Calculated properties

crystal; space group; case; functional; result
GdRe4Si2; Pnnm; neutral Re vacancy (V_Re), 4g site at (0.15, 0.39, 0), under Re-rich conditions; DFT-r2SCAN; "formation energy of the unrelaxed defect 3.36 eV; change in net magnetisation 0.1 Bohr magnetons"
Y4TiSi2O9F6; Cmcm; neutral Y vacancy (V_Y), 8g site at (0.13, 0.21, 0.25), under Y-rich conditions; DFT-r2SCAN; "formation energy of the unrelaxed defect 18.55 eV; change in net magnetisation 1 Bohr magnetons"
barium hexaboride; Pm-3m; neutral B vacancy (V_B), in the boron-rich limit; DFT-r2SCAN; "formation energy of the unrelaxed defect 5.58 eV; change in net magnetisation 0.0 Bohr magnetons"
ZrVGe; I4/mmm; neutral Zr vacancy (Vac_Zr), in the zirconium-rich limit; DFT-r2SCAN; formation energy of the unrelaxed defect 4.71 eV
BiGaTeO6; P312; neutral Ga vacancy (V_Ga), in the gallium-rich limit; DFT-r2SCAN; "formation energy of the unrelaxed defect 10.39 eV; change in net magnetisation 1 Bohr magnetons"
La2SiO5; C2/c; neutral La vacancy, site 8f at 0.15 0.12 0.83, La-rich; DFT-r2SCAN; "formation energy of the unrelaxed defect 15.81 eV; change in net magnetisation 1 Bohr magnetons"
Ba5Sb4; Cmce; neutral Ba vacancy, site 4a at 0 0 0, Ba-rich; r2SCAN+rVV10; formation energy of the unrelaxed defect 3.73 eV
CePtGe; Pmmn; neutral Ce vacancy (V_Ce), 2a position, fractional coordinates 0.25, 0.25, 0.2, cerium-rich environment; DFT-r2SCAN; formation energy of the unrelaxed defect 4.31 eV
CaPtSn; Pnma; neutral Ca vacancy, Ca-rich; DFT-r2SCAN; "formation energy of the unrelaxed defect 3.24 eV; change in net magnetisation 0.0 Bohr magnetons"
Ca4Bi2O9; P-3c1; neutral O vacancy (V_O), 12g site at (0.04, 0.34, 0.91), under O-rich conditions; DFT-r2SCAN; "formation energy of the unrelaxed defect 3.15 eV; change in net magnetisation 0.0 Bohr magnetons"
LaCo5P3; Cmcm; neutral P vacancy (V_P), 8f site at (0, 0.38, 0.54), P-rich conditions; DFT-r2SCAN; "formation energy of the unrelaxed defect 4.37 eV; change in net magnetisation 0.8 Bohr magnetons"
η-Ti4Ni2O; -; neutral Ti vacancy (V_Ti), 48f site at (0.44, 0.12, 0.12), Ti-rich conditions; DFT-r2SCAN; "formation energy of the unrelaxed defect 3.11 eV; change in net magnetisation -4.7 Bohr magnetons"
IrGa2; Cmcm; neutral Ir vacancy (V_Ir), 4c position, (x, y, z) = (0, 0.15, 0.25), iridium-rich environment; DFT-r2SCAN; "formation energy of the unrelaxed defect 2.82 eV; change in net magnetisation 0.0 Bohr magnetons"
brannerite-type zinc metavanadate; C2/m; neutral O vacancy (Vac_O), Wyckoff 4i, x = 0.35, y = 0, z = 0.89, oxygen-rich growth; DFT-r2SCAN; "formation energy of the unrelaxed defect 5.01 eV; change in net magnetisation 0.0 Bohr magnetons"
Fe13Ge3; Pm-3m; neutral Fe vacancy (V_Fe), 8g site at (0.25, 0.25, 0.25), under Fe-rich conditions; DFT-r2SCAN; "formation energy of the unrelaxed defect 1.17 eV; change in net magnetisation -2.2 Bohr magnetons"
barium metaphosphate; P2_1/c; neutral P vacancy (V_P), in the phosphorus-rich limit, 4e position at fractional coordinates 0.21, 0.7, 0.58; DFT-r2SCAN; "formation energy of the unrelaxed defect 15.53 eV; change in net magnetisation 1 Bohr magnetons"
Ag2AlBS4; I-4; neutral Al vacancy (V_Al), in the aluminum-rich limit; DFT-r2SCAN; "formation energy of the unrelaxed defect 5.88 eV; change in net magnetisation 1 Bohr magnetons"
LaPd2Si2; I4/mmm; neutral Pd vacancy (V_Pd), in the palladium-rich limit; DFT-r2SCAN; "formation energy of the unrelaxed defect 2.08 eV; change in net magnetisation 0.0 Bohr magnetons"
ErPd2Si; Pnma; neutral Pd vacancy (V_Pd), in the palladium-rich limit; DFT-r2SCAN; "formation energy of the unrelaxed defect 2.33 eV; net magnetic moment change without the 4f contribution 0.0 Bohr magnetons"
Ti5Se4; I4/m; neutral Se vacancy (V_Se), in the selenium-rich limit; DFT-r2SCAN; "formation energy of the unrelaxed defect 4.36 eV; change in net magnetisation 0.1 Bohr magnetons"
dicobalt carbide; Pnnm; neutral C vacancy (V_C), in the carbon-rich limit; DFT-r2SCAN; "formation energy of the unrelaxed defect 0.63 eV; change in net magnetisation 0.0 Bohr magnetons"
Ta2NbRh9; P4/mmm; neutral Nb vacancy (V_Nb), in the niobium-rich limit; DFT-r2SCAN; "formation energy of the unrelaxed defect 4.46 eV; change in net magnetisation 0.0 Bohr magnetons"
MgHgSe2; R3m; neutral Se vacancy, site 3a at 0 0 0.88, Se-rich; r2SCAN+rVV10; "formation energy of the unrelaxed defect 2.64 eV; change in net magnetisation 0.0 Bohr magnetons"
Ti3SiN; Cmcm; neutral Ti vacancy (V_Ti), 4c position, (x, y, z) = (0, 0.05, 0.25), titanium-rich environment; DFT-r2SCAN; "formation energy of the unrelaxed defect 4.07 eV; change in net magnetisation 0.0 Bohr magnetons"
Sr11Mg2Si10; C2/m; neutral Sr vacancy (V_Sr), 2a position, fractional coordinates 0, 0, 0, strontium-rich environment; DFT-r2SCAN; "formation energy of the unrelaxed defect 2.02 eV; change in net magnetisation 0.0 Bohr magnetons"
marcasite FeTe2; Pnnm; neutral Fe vacancy, Fe-rich; DFT-r2SCAN; formation energy of the unrelaxed defect 1.08 eV
Zr4PSe5; C2/m; neutral Se vacancy (V_Se), Wyckoff 4i, x = 0.33, y = 0, z = 0.67, selenium-rich growth; DFT-r2SCAN; "formation energy of the unrelaxed defect 3.44 eV; change in net magnetisation 0.0 Bohr magnetons"
FeCo2B; Pnma; neutral B vacancy (V_B), in the boron-rich limit; DFT-r2SCAN; "formation energy of the unrelaxed defect 1.21 eV; change in net magnetisation 1.4 Bohr magnetons"
In(TeO3)F; P2_1/c; neutral O vacancy (V_O), in the oxygen-rich limit, 4e position at fractional coordinates 0.27, 0.57, 0.36; r2SCAN+rVV10; "formation energy of the unrelaxed defect 4.10 eV; change in net magnetisation 0.0 Bohr magnetons"
NbS4; C2/c; neutral S vacancy (V_S), 8f site at (0.23, 0.31, 0.76), S-rich conditions; r2SCAN+rVV10; "formation energy of the unrelaxed defect 1.34 eV; change in net magnetisation 0.0 Bohr magnetons"
bismuth; C2/m; neutral Bi vacancy (V_Bi), in the bismuth-rich limit; r2SCAN+rVV10; formation energy of the unrelaxed defect 1.14 eV
ZnBe2Se3; Cc; neutral Be vacancy, site 4a at -0.0 0.42 0.0, Be-rich; DFT-r2SCAN; formation energy of the unrelaxed defect 3.98 eV